Formula; Symmetry; Case; Method; Remark; Directionally averaged κ_L at 300 K (BTE, r2SCAN+U) [W m⁻¹ K⁻¹]; Lowest directional κ_L at 300 K (vdW-corrected r²SCAN+U) [W m⁻¹ K⁻¹]; Ratio of maximum to minimum directional lattice thermal conductivity at 300 K from the Boltzmann transport equation with r2SCAN+U
orthorhombic molybdenum oxide trifluoride; Imm2, No. 44; temperature: 300; Boltzmann equation in r²SCAN+U+rVV10; without scattering by spins; 3.95; 2.02; 3.40